Computed values

Compound & Symmetry & Method & CIELAB lightness L* & a* (CIELAB colour) & CIELAB yellow-blue coordinate b* & Chroma C* \\
\hline
Hf3GeAs2 & Immm & DFT (r2SCAN) & 69 & -2 & -4 & 4 \\